DFT results

When Lu<sub>2</sub>O<sub>2</sub>Te (space group P-3m1, #164) (under biaxial strain of +1% in the (10-10) plane) is calculated with r²SCAN+D4, the V/N is 17.9 Å³/atom.

We ran r²SCAN+rVV10 on UCeNa<sub>2</sub>Se<sub>4</sub> (space group P2/m, #10) and found that its V/N is 27.1 Å³/atom.

We ran r²SCAN+rVV10 on Cu<sub>2</sub>Rb<sub>3</sub>Cl<sub>7</sub> (space group Ccce, #68) (300 K) and found that its grain-interior phonon thermal conductivity parallel to a at 100 nm grain size is 0.59 W m-1 K-1, its intragrain lattice thermal conductivity along b for a grain size of 100 nm is 0.44 W m-1 K-1 and its κ<sub>L</sub> along c in a single 100 nm grain is 0.58 W m-1 K-1.

We ran HSE06 on BaLaIrO6 (space group P312) and found that its maximum absolute site-projected moment within Ir spheres is 0.78 μ_B and its maximum absolute site-projected moment within O spheres is 0.13 μ_B.

We ran r²SCAN+U on AgNiAuO4 (space group Imma) and found that its mean phonon frequency ⟨ω⟩ for Ag atoms is 98 cm^-1, its mean phonon frequency ⟨ω⟩ for Ni atoms is 229 cm^-1, its mean phonon frequency ⟨ω⟩ for Au atoms is 179 cm^-1 and its mean phonon frequency ⟨ω⟩ for O atoms is 407 cm^-1.

We ran PET-OMAD-S (machine-learned potential) on Ga<sub>2</sub>MgSiAs<sub>4</sub> (space group Aem2, #39) and found that its E<sub>form</sub> is -0.27 eV atom⁻¹.

We ran r2SCAN on ZnRh<sub>3</sub>La<sub>2</sub> (space group R-3m, #166) and found that its ρ(300 K) is 34.0 μΩ cm.

We ran r2SCAN on Al<sub>3</sub>Ni<sub>2</sub>Co (space group P4/mmm, #123) and found that its unscreened plasma frequency is 6.11 eV, its r.m.s. Fermi speed is 7.01 ×10⁵ m/s, its figure of merit ρ<sub>0λ</sub> is 9.53 ×10⁻¹⁶ Ω m², its smallest principal plasma frequency is 5.16 eV, its highest plasma frequency ω<sub>p</sub> in any direction is 6.54 eV and its figure of merit ρλ along the optimal transport axis is 8.19 ×10⁻¹⁶ Ω m².

When ScAg<sub>3</sub>F<sub>7</sub> (space group Cm, #8) is calculated with r2SCAN, the nearest-neighbour Sc–F distance is 2.04 Å and the nearest-neighbour Ag–F distance is 2.24 Å.

We ran MACE-MPA-0 (machine-learned potential) on SnZn<sub>4</sub>GeO<sub>8</sub> (space group C2/m, #12) and found that its polycrystalline shear modulus in the Voigt-Reuss-Hill approximation is 48.15 GPa, its Hill Young's modulus E<sub>H</sub> is 130.0 GPa, its highest Γ-point phonon frequency of the simulation cell is 685.4 cm^-1, its energy relative to the composition-weighted average of Zn<sub>2</sub>GeO<sub>4</sub> and Zn<sub>2</sub>SnO<sub>4</sub> in their Imma forms is -0.658 meV atom⁻¹, its ν<sub>VRH</sub> is 0.350 and its polycrystalline longitudinal sound velocity is 5.921 km/s.

When La3Ru2Ga2 (space group P21/m) is calculated with r2SCAN, the V/N is 23.5 Å³/atom.

When Tl<sub>2</sub>KCsTe<sub>2</sub> (space group P-3m1, #164) is calculated with r²SCAN+rVV10 shifted to the HSE06 gap, the calculated onset energy in excess of the band gap E<sub>g</sub> is 0.54 eV, the direct-transition absorption onset at α = 10 × 10⁴ cm⁻¹ is 2.53 eV, the 589 nm absorption coefficient due to k-conserving transitions is 0.00 per μm and the ideal PCE at 0.5 μm absorber thickness (direct transitions only) is 11.8 %.

When K2CaPbF6 (space group P21/c) is calculated with r2SCAN, the average net Bader charge per K atom is 0.89 e, the average net Bader charge per Ca atom is 1.67 e, the average net Bader charge per Pb atom is 1.58 e and the average net Bader charge per F atom is -0.84 e.

We ran r2SCAN on PdCuZn (space group P21/m) and found that its magnitude of the Cu quadrupole coupling constant is 5.82 MHz, its maximum copper nuclear quadrupole resonance (NQR) frequency is 3.00 MHz, its V<sub>zz</sub> at the Zn nucleus is -0.67 ×10²¹ V/m², its Zn quadrupolar asymmetry parameter η<sub>Q</sub> is 1, its magnitude of the Zn quadrupole coupling constant is 1.98 MHz and its maximum zinc nuclear quadrupole resonance (NQR) frequency is 0.525 MHz.

We ran r2SCAN on PuPtPb<sub>2</sub>O<sub>6</sub> (space group C2/m, #12) and found that its E<sub>form</sub> is -1.69 eV atom⁻¹.

We ran HSE06 on TlHSO<sub>4</sub> (space group P2<sub>1</sub>/m, #11) and found that its calculated electronic band gap is 5.86 eV.

We ran r²SCAN with HSE06 band edges on Hf<sub>4</sub>CuSi<sub>4</sub>/GaP (001) (remark: this method failed its lab check) and found that its E<sub>c</sub> − E<sub>F</sub> at the interface is 0.98 eV and its E<sub>F</sub> − E<sub>v</sub> at the interface is 1.25 eV.

When NbV<sub>3</sub>P<sub>6</sub>O<sub>24</sub> (space group P1, #1) is calculated with r²SCAN+U, the normalized volume derivative of the magnetic moment, (V/M)(dM/dV) is 0.41 and the bulk modulus is 57.8 GPa.

When La<sub>6</sub>Sb<sub>3</sub>AsP<sub>2</sub> (space group C2/m, #12) is calculated with r²SCAN+rVV10, the Fermi-level DOS including spin-orbit effects is 0.09 per eV per atom.

We ran r²SCAN+U on MoBaF<sub>7</sub> (space group P2<sub>1</sub>/m, #11) and found that its n-type DOS effective mass is 4.7 m_e, its effective density of states in the conduction band at 300 K is 2.6e+20 cm^-3, its energy separation to the next conduction band of the same spin is 0.00 eV, its exchange splitting between the conduction band minima of the two spin channels is 0.67 eV, its effective mass of holes is 38 m_e and its hole density-of-states effective mass is 12 m_e.

We ran r2SCAN on PdAgZn5 (space group Imma) and found that its optical dielectric constant (real part, 633 nm) is -8.3 and its imaginary permittivity ε″ at 633 nm is 15.

We ran r2SCAN on BaPtZn2Ge (space group I4mm) and found that its V<sub>zz</sub> at the Ba nucleus is 6.23 ×10²¹ V/m², its Ba quadrupolar asymmetry parameter η<sub>Q</sub> is 0.00, its magnitude of the Ba quadrupole coupling constant is 35.5 MHz, its maximum barium nuclear quadrupole resonance (NQR) frequency is 17.8 MHz, its V<sub>zz</sub> at the Zn nucleus is -1.62 ×10²¹ V/m² and its Zn quadrupolar asymmetry parameter η<sub>Q</sub> is 0.92.

We ran r2SCAN on Pd2ZrO6 (space group P-31m) (at 300 K) and found that its median heat-carrier MFP is 70 nm, its median velocity of the phonons responsible for heat conduction is 3.4 km/s and its thermal-conductivity-weighted median phonon lifetime is 17 ps.

When the rhombohedral AlF<sub>3</sub> (0001)/hexagonal WSe<sub>2</sub> (0001) heterointerface, coincidence cell 2 is calculated with r²SCAN+rVV10 with HSE06 band edges, the E<sub>v</sub>(AlF<sub>3</sub>) - E<sub>v</sub>(WSe<sub>2</sub>) is -8.35 eV and the E<sub>c</sub>(AlF<sub>3</sub>) - E<sub>c</sub>(WSe<sub>2</sub>) is 0.983 eV.